When BiGa3Te6 [R3m] (on the lattice of BiSb3Te6) is calculated with r²SCAN+rVV10, the lowest zone-center optical phonon frequency (negative if imaginary) is -69.54 cm⁻¹.

We ran DFT (LDA) on ordered KAgSe0.5Te0.5 [P-6m2] and found that its enthalpy of formation is -0.6 eV/atom.

When Zn2SnGeN4 [Pmn21] is calculated with DFT-r2SCAN, the hole effective mass along a is 0.38 mₑ, the effective mass of holes in the c direction is 2.6 mₑ and the b-axis hole effective mass is 2.9 mₑ.

When ordered MgSe0.8S0.2 [Immm] is calculated with DFT-r2SCAN, the computed minimum direct band gap is 2.50 eV.

When LuWO4Cl [P-1] is calculated with DFT-r2SCAN, the root-mean-square displacement of lutetium atoms along a at 298 K is 0.079 Å, the rms displacement u_rms of Lu along [010] at T = 298 K is 0.078 Å, the u_rms of Lu along c at 298 K is 0.086 Å, the root-mean-square displacement of tungsten atoms along a at 298 K is 0.080 Å, the rms displacement u_rms of W along [010] at T = 298 K is 0.072 Å and the u_rms of W along c at 298 K is 0.082 Å.

When K2AgAlAs2 [Ibam] is calculated with r²SCAN+rVV10, the enthalpy of formation is -0.6 eV/atom.

When ordered K2LiAl0.5Ga0.5P2 [I222] ((001) in-plane biaxial strain of +0.75%) is calculated with DFT-PBEsol (remark: doubtful), the harmonic average of the effective mass of holes over crystal directions is 1.580 mₑ.

We ran DFT-r2SCAN on Sc4InSnC2 [P-6m2] and found that its real relative permittivity (n² − k²) at 633 nm is -1.3 and its imaginary part of the dielectric function at 633 nm is 14.

We ran r²SCAN+rVV10 with HSE06 band edges on Zr vacancy in α-ZrI2 [P21/m] (site 2e at 0.69 0.25 0.0, in the growth that favours it most) (remark: further charges may be stable) and found that its E_form (EF at midgap) is 0.68 eV.

When Ta3Nb2Fe2 [I4/mmm] is calculated with DFT-r2SCAN, the Fe-site μ_spin magnitude (incl. SOC) is 1.76 Bohr magnetons.

We ran r²SCAN with spin–orbit coupling on valence-band holes in DySI [Pmmn] and found that its thermoelectric power at 300 K and a carrier density of 1e+18 cm⁻³ is 556 uV/K, its thermoelectric power at 300 K and a carrier density of 1e+19 cm⁻³ is 363 uV/K, its thermoelectric power at 300 K and a carrier density of 1e+20 cm⁻³ is 191 uV/K and its thermoelectric power at 300 K and a carrier density of 1e+21 cm⁻³ is 55 uV/K.

When CdGa4As4Se [R3m] is calculated with DFT-r2SCAN, the average vibrational frequency of the cadmium atoms is 104 cm⁻¹, the average vibrational frequency of the gallium atoms is 174 cm⁻¹, the average vibrational frequency of the arsenic atoms is 182 cm⁻¹ and the average vibrational frequency of the selenium atoms is 155 cm⁻¹.

We ran DFT-r2SCAN on Sc5Mg4Zn2 [Pbam] and found that its Vzz at the Zn nucleus is 2.71 ×10²¹ V/m², its electric field gradient asymmetry η at the zinc nucleus is 0.56, its Zn quadrupolar coupling magnitude is 8.01 MHz and its highest Zn NQR frequency is 2.28 MHz.

We ran r²SCAN+rVV10 on Ru2SiO7 [C2/c] and found that its density is 5.96 g/cm^3, its formation energy ΔEcp relative to the most competing phases is 77 meV per atom and its cohesive energy (E_coh) is 5.41 eV/atom.

When Na5GdMo4O16 [I41/a] is calculated with r²SCAN and HSE06, the highest polar LO phonon frequency is 951 cm⁻¹.

We ran DFT-r2SCAN on ordered SrPt2In0.5Ga1.5 [P-4m2] and found that its spectral extent of optical hyperbolicity is 0.00 eV and its absorptive part ε2 of the interband dielectric function averaged from 800 to 2500 nm is 42.

When CaMg2Au2Ga2 [R-3m] is calculated with DFT-r2SCAN, the number of 5d electrons per gold atom in filled states is 9.7, the Au 5d-band center vs. EF (occupied states) is -5.33 eV, the number of 4s electrons per gallium atom in filled states is 1.6, the Ga 4s-band center vs. EF (occupied states) is -6.43 eV, the number of 4p electrons per gallium atom in filled states is 3.0 and the Ga 4p-band center vs. EF (occupied states) is -2.61 eV.

When Sc5Zr4N10(010) [C2/m] is calculated with PET-MAD, on structures that it relaxed and DFT didn't (remark: on (010), O next to Zr, H to N), the co-adsorption energy of neighbouring H2O fragments from a machine-learning interatomic potential at its own optimised geometries is -1.86 eV.

We ran HSE06 with spin–orbit coupling on valence-band holes in baddeleyite TiO2 and found that its maximum power factor divided by relaxation time at 300 K is 20 ×10¹⁰ W/(m K² s), its maximum power factor divided by relaxation time at 600 K is 45 ×10¹⁰ W/(m K² s) and its maximum power factor divided by relaxation time at 900 K is 63 ×10¹⁰ W/(m K² s).

When LaIrGeSi2 [I4mm] is calculated with DFT-r2SCAN, the density of states at the Fermi level with spin-orbit coupling is 0.27 per eV per atom.

We ran DFT-r2SCAN on LaRuAsO [P4/nmm] and found that its Ru quadrupolar coupling magnitude is 48.4 MHz, its highest Ru NQR frequency is 14.5 MHz, its Vzz at the As nucleus is -5.45 ×10²¹ V/m², its electric field gradient asymmetry η at the arsenic nucleus is 0.00, its As quadrupolar coupling magnitude is 41.0 MHz and its highest As NQR frequency is 20.5 MHz.

When holes in Zn(NO3)2·2H2O [P21/c] is calculated with r²SCAN with spin–orbit coupling, the thermoelectric power at 300 K and a carrier density of 1e+18 cm⁻³ is 648 uV/K, the thermoelectric power at 300 K and a carrier density of 1e+19 cm⁻³ is 451 uV/K, the thermoelectric power at 300 K and a carrier density of 1e+20 cm⁻³ is 258 uV/K and the thermoelectric power at 300 K and a carrier density of 1e+21 cm⁻³ is 99 uV/K.

When C14H10CdN2O5 [P2/c] is calculated with r²SCAN+rVV10 shifted to the HSE06 gap, the refractive index in the long-wavelength limit is 1.91, the electronic part of the relative permittivity (εel) is 3.63, the refractive index n (λ = 589 nm) is 2.02, the double refraction at long wavelengths is 0.573, the double refraction for 589 nm light is 0.739 and the Abbe number is 8.8.

When CaNi2GeAs [I4mm] is calculated with DFT-r2SCAN, the Vzz at the Ca nucleus is -0.64 ×10²¹ V/m², the electric field gradient asymmetry η at the calcium nucleus is 0.00, the Ca quadrupolar coupling magnitude is 0.634 MHz, the highest Ca NQR frequency is 0.136 MHz, the Vzz at the Ni nucleus is 0.98 ×10²¹ V/m² and the electric field gradient asymmetry η at the nickel nucleus is 0.99.

We ran DFT-HSE06 on the (101) surface of CuPS3 [P42/mnm] (ending in S over Cu, from the bulk band edges) and found that its surface ionisation energy is 6.0 eV.

When WOF3 [P212121] (for T = 600 K) is calculated with r²SCAN+U, the lattice heat conductivity is 1.4 W/m·K, the isotope-pure lattice thermal conductivity (LTC) is 1.4 W/m·K, the phonon thermal conductivity for a grain size of 100 nm is 1.3 W/m·K, the phononic thermal diffusivity is 0.47 mm²/s, the ρc_v is 2.95 MJ/(m³ K) and the heat-capacity-weighted anharmonic linewidth (% of frequency) is 6.0.

We ran r²SCAN+rVV10 on BiTaS2 [P63/mmc] and found that its shear modulus μ is 27 GPa and its Young's modulus is 75 GPa.

We ran DFT-r2SCAN on Fe2AuAl [P4mm] and found that its volume magnetization μ0M is 1.11 T and its spin polarization of the density of states at the Fermi level is -16 %.

When YCuSeS [P3m1] is calculated with DFT-r2SCAN, the density is 5.10 g/cm^3, the formation energy ΔEcp relative to the most competing phases is 33 meV per atom and the cohesive energy (E_coh) is 4.86 eV/atom.

When an isolated sheet of Li2PdBr6 [P-31m] (2 monolayers) is calculated with rVV10, the cleavage energy Ecl is 0.3 J/m².

When CaBi2TiO6 [R3] (external pressure of 8 GPa) is calculated with DFT-HSE06, the photon energy at which the absorption coefficient reaches 10 μm⁻¹ is 4.149 eV, the reflectance R at λ = 589 nm is 16.25 %, the refractive index n (λ = 589 nm) is 2.351, the absorption index k at 589 nm is 0.000, the refractive index n (λ = 193 nm) is 2.614 and the absorption index k at 193 nm is 1.463.

We ran DFT-HSE06 on a neutral Al vacancy defect (next to 1 As and 3 P) in Ga2AlP2As [P3m1] (supercell size: 36 atoms) (remark: doubtful: the moment doesn't fit the electron count, so bands are partly filled on this k-mesh) and found that its computed max. energy gap near EF is 1.085 eV, its computed occupied-unoccupied gap is 0.000 eV, its cell spin magnetic moment is 2 Bohr magnetons and its maximum site-projected spin moment is 0.273 Bohr magnetons.